Calculated properties

Formula	Symmetry	Functional	Remark	Result
K$_2$LiFeF$_6$	P$\bar{3}$m1	PBE+U	another spin order may be lower	net moment per formula unit 5.0 μB
Gd3Sn	Pm-3m	r2SCAN	-	total spin moment 23.87 μB per formula unit
Mn2ZnGe	P4/mmm	r2SCAN	-	total magnetic moment per formula unit 0.00 μB
AgCoF$_6$	P$\bar{1}$	r2SCAN+U	-	magnetic moment per formula unit 0.00 μB
Mg2PN3	Cmc21	r2SCAN	-	net moment 0.00 μB/formula unit
HfRu$_2$Cd	P4/mmm	mBEEF	another spin order may be lower	total magnetic moment 0.74 μB/formula unit
K$_4$ZnBi$_2$	C222$_1$	r2SCAN+rVV10	-	magnetic moment per formula unit 0.00 μB
MoRu$_6$Ga$_5$	Cmmm	r2SCAN	-	total spin moment 0.00 μB per formula unit
K$_3$ScOs$_2$O$_9$	P$\bar{3}$m1	r2SCAN	-	M$_{tot}$ per f.u. 0.00 μ_B
SrGd$_2$O$_4$	Pnma	r2SCAN	-	net magnetic moment 0.00 μB per formula unit
GeSb4Te6S	P-3m1	rev-vdW-DF2	-	total magnetic moment per formula unit 0.00 μB
MgNi$_8$Pt$_{19}$Ag$_6$Au$_2$	P$\bar{3}$m1	r2SCAN	the magnetic order is undecided	magnetic moment 0.00 μB/formula unit
Cu$_2$MnGeS$_4$	I$\bar{4}$2m	WC	other calculations of this phase find no net moment	total spin moment 5.00 μB per formula unit
Zr$_2$Co$_2$Al	Cmmm	r2SCAN	-	magnetic moment 0.00 μB per formula unit
Mg$_3$Mo$_7$O$_{24}$	R$\bar{3}$c	r2SCAN+U	-	M$_{tot}$ per f.u. 0.00 μ_B
GdCd3	P63/mmc	HSE06	other calculations of this phase find no net moment	total magnetic moment 7.50 μB per formula unit
Zn$_4$InPTe$_4$	R3m	HSE06+D3	-	total spin moment 0.00 μB per formula unit
Zr$_3$Sb	I$\bar{4}$	r2SCAN	-	total magnetic moment 0.00 μB per formula unit
KTlSe	P3m1	r2SCAN+rVV10	-	M$_{tot}$ per f.u. 0.00 μ_B
LuRu$_3$Ge$_2$	P6/mmm	r2SCAN	-	magnetic moment per formula unit 1.04 μB
La6CrGe2S14	P1	r2SCAN	-	magnetic moment 0.00 μB per formula unit
cesium tetrachlorochromate(II)	I4/mmm	LDA	-	total magnetic moment 4.00 μB per formula unit
TiMoN2	Pmmn	r2SCAN	-	net moment 0.00 μB/formula unit
indium vanadate	P2$_1$/c	r2SCAN	-	total spin moment per formula unit 0.00 μB
Ir$_2$AsO$_5$	C2/m	r2SCAN+rVV10	-	magnetic moment 0.00 μB/formula unit
Ti2CN	I41/amd	r2SCAN	-	total spin moment per formula unit 0.00 μB
GeBrF	Pnma	r2SCAN	-	total magnetic moment 0.00 μB/formula unit
MgAu$_2$S$_2$	I$\bar{4}$2d	r2SCAN	-	total spin moment per formula unit 0.00 μB
CHN$_2$Cl$_2$	P$\bar{1}$	r2SCAN+D4	-	net moment 0.00 μB/formula unit
PmPt$_2$B$_2$C	P4/mmm	r2SCAN	4f moments left out	magnetic moment 0.00 μB per formula unit
LiGaO2	I41/amd	PBE	-	total magnetic moment 0.00 μB/formula unit
MoNiIrSi$_2$	I4/mmm	r2SCAN	-	total spin moment per formula unit 0.00 μB